Calculated properties

Experimentally, unstrained CuGaTe2 (chalcopyrite, I-42d) has a = 6.013, c = 11.93 Å (298 K) and a density of 5.99 g/cm³. We ran HSE06 on chalcopyrite CuGaTe$_2$ (+3% uniaxial strain along [100]) and found that its cell length c is 11.91 angstrom, its calculated density is 5.777 g/cc, its average nearest-neighbor distance is 2.618 angstrom, its min. Te–1NN distance is 2.607 angstrom, its d$_{max}$ from Te to its first coordination shell is 2.650 angstrom and its ⟨ε$_⊥$⟩ is -0.983 %.

When Mg2Cd3Te5 in R3m (-3% biaxial strain in the (10-10) plane) is calculated with HSE06, the cell length c is 54.70 angstrom, the calculated density is 5.058 g/cc, the average nearest-neighbor distance is 2.781 angstrom, the min. Te–1NN distance is 2.757 angstrom, the d$_{max}$ from Te to its first coordination shell is 2.826 angstrom and the strain along the (10$\bar{1}$0) plane normal is 2.961 %.

We ran r²SCAN on orthorhombic Sn$_3$Si$_2$C$_3$ in #42 (remark: doubtful) and found that its cell length c is 12.14 angstrom.

When UCu2P2 in P-3m1 (+0.75% biaxial strain in the (10-10) plane) is calculated with PBEsol, the cell length c is 6.359 angstrom, the calculated density is 8.701 g/cc, the average nearest-neighbor distance is 2.410 angstrom, the min. Cu–1NN distance is 2.323 angstrom, the d$_{max}$ from Cu to its first coordination shell is 2.374 angstrom and the strain along the (10$\bar{1}$0) plane normal is -0.604 %.

When MgPb3Se2Te2 in R3m (-1% biaxial strain in the (10-10) plane) is calculated with HSE06, the cell length c is 42.82 angstrom, the calculated density is 7.494 g/cc, the average nearest-neighbor distance is 3.009 angstrom, the min. Pb–1NN distance is 3.027 angstrom, the d$_{max}$ from Pb to its first coordination shell is 3.237 angstrom and the strain along the (10$\bar{1}$0) plane normal is 0.928 %.

As measured, unstrained LiBeAs (ZrSiS type, P4/nmm) has a = 3.749, c = 6.219 Å (single crystal, X-ray diffraction) and a density of 3.41 g/cm³ (single crystal). We ran PBEsol on tetragonal LiBeAs (lithium beryllium arsenide) in #129 (-3% biaxial strain in the (100) plane) and found that its cell length c is 5.968 angstrom, its calculated density is 3.751 g/cc, its average nearest-neighbor distance is 2.363 angstrom, its min. As–1NN distance is 2.272 angstrom, its d$_{max}$ from As to its first coordination shell is 2.321 angstrom and its strain along the (100) plane normal is 0.589 %.

We ran PBEsol on CaWMnP2 in I-4m2 (+2% uniaxial strain along [100]) and found that its cell length c is 10.45 angstrom, its calculated density is 6.986 g/cc, its average nearest-neighbor distance is 2.503 angstrom, its min. W–1NN distance is 2.366 angstrom, its d$_{max}$ from W to its first coordination shell is 2.379 angstrom and its ⟨ε$_⊥$⟩ is -0.791 %.

When tetragonal In$_2$AlBN$_4$ in #82 (-1% uniaxial strain along [110]) is calculated with r²SCAN, the cell length c is 8.574 angstrom, the calculated density is 6.034 g/cc, the average nearest-neighbor distance is 1.786 angstrom, the min. In–1NN distance is 2.147 angstrom, the d$_{max}$ from In to its first coordination shell is 2.193 angstrom and the ⟨ε$_⊥$⟩ is 0.302 %.